With r²SCAN, we obtain for interstitial H next to interstitial O in monoclinic HfO2 (P21/c) a pair binding energy (H_i^{+} + O_i^{0} → (H_i–O_i)^{+}, > 0 is attractive) of 0.24 eV, a pair binding energy (H_i^{+} + O_i^{2-} → (H_i–O_i)^{-}, > 0 is attractive) of 1.05 eV and a pair binding energy (H_i^{-} + O_i^{2-} → (H_i–O_i)^{3-}, > 0 is attractive) of -0.11 eV.